{"formula": "Ba7Au3", "sg": "P63mc", "xc": "r2SCAN", "volume [Å³/atom]": 45}
{"formula": "MnNi4Pt4", "sg": "I4/mmm", "xc": "r2SCAN", "magnetic moment [μB/atom]": 0.9}